{"compound": "Mg3Au4Ge", "space_group": "R-3m", "method": "r²SCAN", "bare conduction-electron plasma energy Ep [eV]": 6.44, "unscreened plasma energy (minimum over polarisation directions) [eV]": 5.97, "position of the lowest plasmon resonance [eV]": 11.57, "−ε1/ε2 at 633 nm": 0.78, "percentage of solar radiation absorbed by an opaque slab [%]": 23, "light transmittance τv of a 10 nm layer [%]": 14}
{"compound": "Ca4ScSn3", "space_group": "I4/mcm", "method": "r²SCAN", "bare conduction-electron plasma energy Ep [eV]": 2.21, "unscreened plasma energy (minimum over polarisation directions) [eV]": 0.48, "position of the lowest plasmon resonance [eV]": 12.16, "onset of interband transitions [eV]": 0.44, "percentage of solar radiation absorbed by an opaque slab [%]": 54, "light transmittance τv of a 10 nm layer [%]": 24}
{"compound": "AgCu2SnTe4", "space_group": "I-42m", "method": "r²SCAN+rVV10", "bare conduction-electron plasma energy Ep [eV]": 2.99, "position of the lowest plasmon resonance [eV]": 14.45, "percentage of solar radiation absorbed by an opaque slab [%]": 67, "light transmittance τv of a 10 nm layer [%]": 61, "spectral extent of optical hyperbolicity [eV]": 0.00, "avg. Im ε_inter for λ from 800 to 2500 nm": 8.2}
{"compound": "Hf2SnN MAX phase", "method": "r²SCAN", "bare conduction-electron plasma energy Ep [eV]": 5.70, "unscreened plasma energy (minimum over polarisation directions) [eV]": 3.79, "position of the lowest plasmon resonance [eV]": 16.58, "percentage of solar radiation absorbed by an opaque slab [%]": 38, "light transmittance τv of a 10 nm layer [%]": 21, "spectral extent of optical hyperbolicity [eV]": 0.00}
{"compound": "YPdAg2", "space_group": "I4/mmm", "method": "r²SCAN", "bare conduction-electron plasma energy Ep [eV]": 4.71, "unscreened plasma energy (minimum over polarisation directions) [eV]": 3.96, "position of the lowest plasmon resonance [eV]": 9.24, "−ε1/ε2 at 633 nm": 0.02, "percentage of solar radiation absorbed by an opaque slab [%]": 47, "light transmittance τv of a 10 nm layer [%]": 31}
{"compound": "Ca3La3Pt4", "space_group": "Amm2", "method": "r²SCAN", "bare conduction-electron plasma energy Ep [eV]": 2.37, "unscreened plasma energy (minimum over polarisation directions) [eV]": 2.06, "position of the lowest plasmon resonance [eV]": 10.87, "−ε1/ε2 at 633 nm": 0.40, "percentage of solar radiation absorbed by an opaque slab [%]": 45, "light transmittance τv of a 10 nm layer [%]": 40}
{"compound": "CaCu2BS4", "space_group": "I-42m", "method": "r²SCAN", "bare conduction-electron plasma energy Ep [eV]": 2.35, "unscreened plasma energy (minimum over polarisation directions) [eV]": 2.24, "position of the lowest plasmon resonance [eV]": 19.15, "percentage of solar radiation absorbed by an opaque slab [%]": 74, "light transmittance τv of a 10 nm layer [%]": 83, "spectral extent of optical hyperbolicity [eV]": 0.00}
{"compound": "La2Rh4PdSb3", "space_group": "P-4m2", "method": "r²SCAN", "bare conduction-electron plasma energy Ep [eV]": 2.84, "unscreened plasma energy (minimum over polarisation directions) [eV]": 1.93, "position of the lowest plasmon resonance [eV]": 13.90, "percentage of solar radiation absorbed by an opaque slab [%]": 47, "light transmittance τv of a 10 nm layer [%]": 30, "spectral extent of optical hyperbolicity [eV]": 0.00}